DFT results

Q: What does r2SCAN give for BaBe(AsO4)F [Cc]?
A: The zz component of the F electric-field-gradient tensor in its principal axis system is 4.58 ×10²¹ V/m² and the ηQ(F) is 0.19.

Task: estimate the r2SCAN result for CaSbF5 [Cc, No. 9].
Answer: zz component of the Ca electric-field-gradient tensor in its principal axis system 3.03 ×10²¹ V/m², ηQ(Ca) 0.26, Ca NQCC (absolute value) 2.99 MHz, frequency of the uppermost Ca NQR line 0.637 MHz, zz component of the Sb electric-field-gradient tensor in its principal axis system -25.8 ×10²¹ V/m² and ηQ(Sb) 0.38

Q: What does r2SCAN+U give for Li4FeW2SbO12 [P1]?
A: The zz component of the Fe electric-field-gradient tensor in its principal axis system is 2.29 ×10²¹ V/m², the ηQ(Fe) is 0.41, the zz component of the Sb electric-field-gradient tensor in its principal axis system is -2.78 ×10²¹ V/m², the ηQ(Sb) is 0.35, the Sb NQCC (absolute value) is 36.5 MHz and the frequency of the uppermost Sb NQR line is 10.7 MHz.

Q: What does r2SCAN give for CaBi2B4O10 [P-1]?
A: The zz component of the Ca electric-field-gradient tensor in its principal axis system is -2.35 ×10²¹ V/m², the ηQ(Ca) is 0.50, the Ca NQCC (absolute value) is 2.32 MHz and the frequency of the uppermost Ca NQR line is 0.484 MHz.

Task: estimate the r2SCAN result for Na3Ag3CdCl8 [R-3m, No. 166].
Answer: zz component of the Na electric-field-gradient tensor in its principal axis system 0.16 ×10²¹ V/m², ηQ(Na) 0.08, Na NQCC (absolute value) 0.402 MHz, frequency of the uppermost Na NQR line 0.201 MHz, zz component of the Ag electric-field-gradient tensor in its principal axis system -0.82 ×10²¹ V/m² and ηQ(Ag) 0.17

Task: estimate the r2SCAN result for K2Ni3S4 [Fddd].
Answer: zz component of the K electric-field-gradient tensor in its principal axis system -1.09 ×10²¹ V/m², ηQ(K) 0.25, K NQCC (absolute value) 1.59 MHz, frequency of the uppermost K NQR line 0.802 MHz, zz component of the S electric-field-gradient tensor in its principal axis system -2.23 ×10²¹ V/m² and ηQ(S) 0.44

Task: estimate the r2SCAN result for ThOs2Ge2 [I4/mmm, No. 139].
Answer: zz component of the Th electric-field-gradient tensor in its principal axis system -37.0 ×10²¹ V/m², ηQ(Th) 0.00, Th NQCC (absolute value) 2786 MHz, frequency of the uppermost Th NQR line 836 MHz, zz component of the Ge electric-field-gradient tensor in its principal axis system 5.73 ×10²¹ V/m² and ηQ(Ge) 0.00

Task: estimate the r2SCAN result for Li3GaAl2O6 [C2/m].
Answer: zz component of the Ga electric-field-gradient tensor in its principal axis system 2.21 ×10²¹ V/m², ηQ(Ga) 0.10, Ga NQCC (absolute value) 9.13 MHz, frequency of the uppermost Ga NQR line 4.57 MHz, zz component of the Al electric-field-gradient tensor in its principal axis system 0.50 ×10²¹ V/m² and ηQ(Al) 0.07